Calculated properties

Sc7BCl12 (space group R3) / r²SCAN (remark: may be too low, without LO-TO splitting) / frequency of the highest phonon mode: 522 1/cm
CuBiO2 (space group P2_1/m) / r²SCAN+rVV10 / frequency of the highest phonon mode: 689 1/cm / highest LO phonon frequency at Γ: 688 1/cm / mean vibrational frequency: 269 1/cm / θD (from mean phonon frequency): 516 K / largest phonon band gap: 60 1/cm / ZPE: 50.0 meV/atom
K2Ca(CO3)2 (space group R-3m) / r²SCAN / frequency of the highest phonon mode: 1558 1/cm / highest LO phonon frequency at Γ: 1558 1/cm / mean vibrational frequency: 488 1/cm / θD (from mean phonon frequency): 936 K / largest phonon band gap: 319 1/cm / ZPE: 90.7 meV/atom
AsS2 (space group P2_1) / r²SCAN+rVV10 / frequency of the highest phonon mode: 493 1/cm / mean vibrational frequency: 214 1/cm / θD (from mean phonon frequency): 411 K / largest phonon band gap: 85 1/cm / ZPE: 39.9 meV/atom / cv at 298 K: 0.482 J/g·K
L21 MnRh2Ge / r²SCAN / frequency of the highest phonon mode: 267 1/cm / mean vibrational frequency: 175 1/cm / θD (from mean phonon frequency): 335 K / largest phonon band gap: 39 1/cm / ZPE: 32.5 meV/atom / cv at 298 K: 0.281 J/g·K
AsTe (space group P-1) / r²SCAN+rVV10 (remark: may be too low, without LO-TO splitting) / frequency of the highest phonon mode: 242 1/cm
InMnAgTe3 (space group Cm) / r²SCAN+rVV10 / frequency of the highest phonon mode: 210 1/cm / highest LO phonon frequency at Γ: 210 1/cm / mean vibrational frequency: 111 1/cm / θD (from mean phonon frequency): 212 K / largest phonon band gap: 0 1/cm / ZPE: 20.6 meV/atom
RbBS3 (space group P2_1/c) / r²SCAN / frequency of the highest phonon mode: 756 1/cm / mean vibrational frequency: 294 1/cm / θD (from mean phonon frequency): 564 K / largest phonon band gap: 89 1/cm / ZPE: 54.7 meV/atom / cv at 298 K: 0.524 J/g·K